When amorphous Te-Si (23 at.% Si, balance Te) is calculated with r²SCAN with HSE06's shift (remark: a learned potential made the glass), the index of refraction at 1550 nm is 3.307.
We ran r²SCAN with HSE06's shift on amorphous Ge14S67Se19 (remark: a learned potential made the glass) and found that its index of refraction at 1550 nm is 2.155.
We ran r²SCAN with HSE06's shift on amorphous Ge27In19Te54 (remark: a learned potential made the glass) and found that its index of refraction at 1550 nm is 4.301.
When amorphous Ge30S36Te34 is calculated with r²SCAN with HSE06's shift (remark: a learned potential made the glass), the index of refraction at 1550 nm is 3.058.
When amorphous Ge-Se-S (30 at.% Se and 28 at.% S, balance Ge) is calculated with r²SCAN with HSE06's shift (remark: a learned potential made the glass), the index of refraction at 1550 nm is 2.746.
We ran r²SCAN with HSE06's shift on amorphous Sb-Te-Ge-Se (24 at.% Te, 19 at.% Ge and 18 at.% Se, balance Sb) (remark: a learned potential made the glass) and found that its index of refraction at 1550 nm is 4.883.
We ran r²SCAN with HSE06's shift on amorphous As-S-Se-Sb (26 at.% S, 24 at.% Se and 20 at.% Sb, balance As) (remark: a learned potential made the glass) and found that its index of refraction at 1550 nm is 2.997.
We ran r²SCAN with HSE06's shift on amorphous Se-Ge (32 at.% Ge, balance Se) (remark: a learned potential made the glass) and found that its index of refraction at 1550 nm is 2.484.